Task: estimate the r2SCAN meta-GGA result for PdRu2O6 in P321, no. 150.
Answer: average Bader charge of Pd 1.43 e, average Bader charge of Ru 1.95 e and average Bader charge of O -0.89 e